Computed values

We ran r2SCAN+rVV10 with HSE06 band edges on Cl on Se's site in beta-InSe (P63/mmc) (in the growth that favours it most) (remark: further charges may be stable) and found that its formation energy with Fermi level at valence band top (charge +1) is 0.05 eV and its formation energy with Fermi level at valence band top (charge -1) is 2.33 eV.

When F on O's site in BaPd(PO4)2 (C2/m) (site 4i at 0.32 0 0.88, in equilibrium with the phases into which the crystal would decompose) is calculated with r2SCAN with HSE06 band edges (remark: further charges may be stable), the formation energy with Fermi level at valence band top (charge +1) is -0.89 eV and the formation energy with Fermi level at valence band top (charge 0) is 0.66 eV.

We ran r2SCAN with HSE06 band edges on Mg on Y's site in Y6TeO12 (R-3) (in the growth that favours it most) and found that its formation energy with Fermi level at valence band top (charge +1) is 0.89 eV, its formation energy with Fermi level at valence band top (charge 0) is 1.87 eV and its formation energy with Fermi level at valence band top (charge -1) is 3.27 eV.

When the point defect H<sub>i</sub> in Sc<sub>11</sub>Nb<sub>3</sub>O<sub>24</sub> (P1) (at the defect's most favorable μ limit) is calculated with r2SCAN with HSE06 band edges, the formation energy with Fermi level at valence band top (charge +1) is -2.07 eV and the formation energy with Fermi level at valence band top (charge -1) is 5.27 eV.

We ran r2SCAN+rVV10 with HSE06 band edges on the point defect C<sub>P</sub> in Sr<sub>2</sub>CaP<sub>2</sub> (Ibam) (at the defect's most favorable μ limit) and found that its formation energy with Fermi level at valence band top (charge +3) is 1.84 eV, its formation energy with Fermi level at valence band top (charge +2) is 1.83 eV, its formation energy with Fermi level at valence band top (charge +1) is 2.39 eV, its formation energy with Fermi level at valence band top (charge 0) is 2.57 eV and its formation energy with Fermi level at valence band top (charge -1) is 3.59 eV.

When Li on Al's site in LiAlGe (F-43m) (in the growth that favours it most) is calculated with r2SCAN with HSE06 band edges, the formation energy with Fermi level at valence band top (charge 0) is 0.90 eV, the formation energy with Fermi level at valence band top (charge -1) is 0.92 eV and the formation energy with Fermi level at valence band top (charge -2) is 1.00 eV.

We ran r2SCAN with HSE06 band edges on Cd vacancy in Mg2HgCdS4 (I-42m) (in the growth that favours it most) (remark: further charges may be stable) and found that its formation energy with Fermi level at valence band top (charge +4) is 0.54 eV, its formation energy with Fermi level at valence band top (charge +3) is 0.56 eV, its formation energy with Fermi level at valence band top (charge +2) is 0.83 eV, its formation energy with Fermi level at valence band top (charge 0) is 2.31 eV, its formation energy with Fermi level at valence band top (charge -1) is 3.44 eV and its formation energy with Fermi level at valence band top (charge -2) is 4.91 eV.

When the point defect V<sub>F</sub> in lithium tetrafluoroaurate (LiAuF<sub>4</sub>) (C2/c) (Wyckoff position 8f (0.13, 0.34, 0.18), at the chemical potential limit most favorable to the defect) is calculated with r2SCAN with HSE06 band edges, the formation energy with Fermi level at valence band top (charge +1) is -0.50 eV, the formation energy with Fermi level at valence band top (charge 0) is 1.35 eV and the formation energy with Fermi level at valence band top (charge -1) is 5.16 eV.

When the point defect Se<sub>P</sub> in fibrous red phosphorus (P-1) (Wyckoff position 2i (0.29, 0.37, 0.33), at the chemical potential limit that most favours the defect) is calculated with r2SCAN+rVV10 with HSE06 band edges, the formation energy with Fermi level at valence band top (charge +1) is -0.24 eV, the formation energy with Fermi level at valence band top (charge 0) is 0.81 eV and the formation energy with Fermi level at valence band top (charge -1) is 2.63 eV.

When N on O's site in Ba2MgSi2O7 (C2/c) (site 4e at 0 0.33 0.25, in the growth that favours it most) is calculated with r2SCAN with HSE06 band edges, the formation energy with Fermi level at valence band top (charge +1) is 1.11 eV, the formation energy with Fermi level at valence band top (charge 0) is 2.08 eV and the formation energy with Fermi level at valence band top (charge -1) is 4.46 eV.

When the point defect F<sub>O</sub> in Sr<sub>6</sub>Sc<sub>2</sub>Al<sub>4</sub>O<sub>15</sub> (C2) (4c site at fractional coordinates (0.07, 0.61, 0.69), growth optimized for forming this defect) is calculated with r2SCAN with HSE06 band edges (remark: further charges may be stable), the formation energy with Fermi level at valence band top (charge +1) is -3.62 eV and the formation energy with Fermi level at valence band top (charge -1) is 6.05 eV.

We ran r2SCAN+rVV10 with HSE06 band edges on the point defect Ca<sub>Ag</sub> in CaAgBi (P6<sub>3</sub>mc) (at the defect's most favorable μ limit) and found that its formation energy with Fermi level at valence band top (charge +1) is 1.43 eV, its formation energy with Fermi level at valence band top (charge 0) is 1.55 eV and its formation energy with Fermi level at valence band top (charge -1) is 2.46 eV.

When Na on Mg's site in Li2MgBr4 (Cmmm) (in the growth that favours it most) is calculated with r2SCAN with HSE06 band edges (remark: further charges may be stable), the formation energy with Fermi level at valence band top (charge 0) is 1.73 eV and the formation energy with Fermi level at valence band top (charge -1) is 3.06 eV.

When the point defect Ag<sub>Cd</sub> in Ag<sub>2</sub>CdSnS<sub>4</sub> (I-42m) (at the defect's most favorable μ limit) is calculated with r2SCAN+rVV10 with HSE06 band edges, the formation energy with Fermi level at valence band top (charge 0) is 0.81 eV and the formation energy with Fermi level at valence band top (charge -1) is 0.98 eV.

We ran r2SCAN with HSE06 band edges on the point defect O<sub>N</sub> in α-calcium silicon nitride (8c site at fractional coordinates (0.2, 0.57, 0.41), growth optimized for forming this defect) (remark: further charges may be stable) and found that its formation energy with Fermi level at valence band top (charge +1) is -1.80 eV and its formation energy with Fermi level at valence band top (charge -1) is 5.98 eV.

When interstitial H in Cu2HfSe3 (C2/m) (in the growth that favours it most) is calculated with r2SCAN with HSE06 band edges, the formation energy with Fermi level at valence band top (charge +1) is 1.14 eV, the formation energy with Fermi level at valence band top (charge 0) is 2.15 eV and the formation energy with Fermi level at valence band top (charge -1) is 2.78 eV.